First-principles data

## orthorhombic SnAu2O4 (space group Amm2, #38)
r²SCAN+rVV10 results
formation energy: -0.8 eV/atom

## trigonal GaCo2GeSb (space group P3m1, #156)
r²SCAN results
mean atomic volume: 15 Å^3/atom